r2SCAN gives SnPbCa2Si2O10 (space group P21) a volume per atom of 13.4 A^3/atom. r²SCAN+rVV10 gives C12H19N3O2 (space group P-1) a calculated minimum vertical gap between the valence and conduction bands of 4.11 eV. r²SCAN with HSE06 band edges predicts that the point defect F_O in ordered Sr0.8Ca0.2O (space group I4/m) (2b site (0, 0, 0.5), under growth conditions most favorable to the defect) (remark: further charges may be stable) has a midgap formation energy of -1.17 eV. r²SCAN + SOC predicts that AlHg2CsSe4 (space group I222) has a spin splitting of the valence band of 28 meV, a valence-band spin-splitting strength αv of 0.25 eV Å, a conduction-band spin splitting Δc of 0.00 meV and a k-linear conduction-band spin-splitting coefficient of 0.11 eV Å. r2SCAN gives K2UMoO6(IO3)2 (space group P21/c) a hole eff. mass (b direction) of 1.9 m₀ and a hole mass 6° off the bc-plane normal of 48 m₀. r2SCAN predicts that BiAu5Mg (space group P4/mmm) has a plasma frequency of 6.29 eV, a √⟨v_F²⟩ of 9.93 ×10⁵ m/s, a ρλ of 13.1 ×10⁻¹⁶ Ω m², a minimum plasma frequency of 6.03 eV, a max. plasma freq. of 6.41 eV and a product of bulk resistivity and mean free path (ρ0λ) along the optimal axis of 12.5 ×10⁻¹⁶ Ω m². r²SCAN with HSE06 band edges gives interstitial P in Sr3Ga2P4 (space group C2/c) a ZPL energy for electron capture by the 0 charge state of 1.03 eV, a dFC (electron capture, initial charge state 0) of 0.43 eV, a mean phonon energy ħω for electron capture at q = 0 of 31 meV, a classical barrier for nonradiative electron capture in the 0 charge state of 0.21 eV, an emission maximum assuming radiative electron capture by a center of charge 0 of 0.60 eV and a free-to-bound emission linewidth at 300 K (electron capture in charge state 0) of 0.37 eV. r2SCAN gives Pb2ScSbO6 (lead scandium antimonate) (space group C2/c) a shear modulus of 77 GPa and a modulus of elasticity in tension of 195 GPa. r2SCAN predicts that the (101) surface of IrSr2N2 (space group I4/mmm) (Sr-terminated, with N beneath) has a scalar surface stress ½ Tr f (positive if tensile) of 0.4 N/m. r2SCAN gives AuAgRhSc (space group Pmmm) (remark: metallic, and in good metals electrons carry most of the heat) an electronic thermal conductivity LσT at 300 K (Wiedemann–Franz) of 83 W/mK, a B/G of 2.36, a longitudinal sound velocity vL of 4.55 km s⁻¹, a shear sound velocity of 2.37 km s⁻¹, a mean sound velocity vm of 2.65 km s⁻¹, a Debye temperature θD of 310 K and a glass limit of κ_lat of 0.80 W/mK. r2SCAN gives Am2PbO2 (space group I4/mmm) a PDOS(EF) of lead 6s orbitals per eV per atom of Pb of 0.064, a PDOS(EF) of lead 6p orbitals per eV per atom of Pb of 0.62, a PDOS(EF) of americium 6d orbitals per eV per atom of Am of 0.19, a PDOS(EF) of americium 5f orbitals per eV per atom of Am of 1.22 and a PDOS(EF) of oxygen 2p orbitals per eV per atom of O of 0.12. PBEsol gives Mg4ZnO5 (space group I4/mmm) (at 12 GPa) a softest optical mode frequency at q = 0 (negative if unstable) of 136.7 cm^-1, a directionally averaged lattice thermal conductivity κL at 300 K of 34.01 W/mK, an in-plane (⊥ c) lattice thermal conductivity at 300 K of 38.44 W/mK and an average lattice thermal conductivity of the isotopically pure crystal at 300 K of 36.59 W/mK.